DFT results

Task: estimate the LDA result for stannite-type silver zinc tin sulfide.
Answer: conventional cell volume (Z = 2) 345.9 Å³ and volume per atom 21.62 Å³

Q: What does MACE-MPA-0 (machine-learned potential) give for ZnBeSeTe [P3m1, no. 156]?
A: The unit cell volume (Z = 1) is 93.37 Å³ and the volume per atom is 23.34 Å³.

Q: What does r2SCAN give for Nb5Ru [P4/mmm]?
A: The unit-cell volume (Z = 1) is 103.2 Å³.

Q: What does SCAN+rVV10 give for Pt<sub>3</sub>STe<sub>5</sub> [R3, no. 146]?
A: The conventional cell volume (hexagonal axes, Z = 3) is 628.4 Å³.

Task: estimate the r2SCAN result for cupric oxide [P4<sub>2</sub>/mmc, no. 131].
Answer: conventional cell volume (4 atoms) 42.92 Å³

Q: What does r2SCAN give for Ge<sub>2</sub>BiSbS<sub>5</sub> [Cm, no. 8]?
A: The cell volume V is 444.2 Å³, the number of formula units Z is 2 and the volume per atom is 24.68 Å³.

Task: estimate the PET-OMat-S+D3(BJ) (machine-learned potential) result for ZnBi<sub>2</sub>S<sub>4</sub> [P-3m1, no. 164].
Answer: cell volume V 360.9 Å³ and number of formula units Z 2

Q: What does PBEsol give for Ca2ZnSi [Fm-3m]?
A: The conventional cell volume (16 atoms) is 363.1 Å³.

Q: What does PBEsol give for In2S [P-3m1]?
A: The conventional cell volume is 73.00 Å³ and the number of atoms in the cell is 3.

Task: estimate the SevenNet-l3i5 (machine-learned potential) result for La<sub>4</sub>Ti<sub>2</sub>Zn<sub>2</sub>BiAs<sub>3</sub>O<sub>4</sub> [Fmm2, no. 42].
Answer: unit cell volume (64 atoms) 1312 Å³

Q: What does PET-OMat-S (machine-learned potential) give for CdZn<sub>2</sub>S<sub>3</sub> [P3m1, no. 156]?
A: The unit cell volume (12 atoms) is 265.1 Å³.

Task: estimate the r2SCAN result for Nb3Cu2Tl2 [I4/mmm].
Answer: cell volume V (Z = 2) 263.3 Å³

Q: What does r2SCAN give for LaAgAu2Al2 [P-3m1]?
A: The unit-cell volume (Z = 1) is 123.2 Å³.

Task: estimate the PET-OMat-S (machine-learned potential) result for Fe5B2Sn [I4/mcm].
Answer: cell volume 365.3 Å³, number of atoms in the cell 32 and volume per atom 11.42 Å³

Task: estimate the r2SCAN result for Rb<sub>2</sub>HgF<sub>6</sub> [Fm-3m, no. 225].
Answer: unit cell volume (36 atoms) 638.7 Å³

Q: What does r2SCAN give for LaPd<sub>2</sub>Ge<sub>3</sub> [P6/mmm, no. 191]?
A: The volume of the unit cell (6 atoms) is 113.8 Å³ and the volume per atom is 18.97 Å³.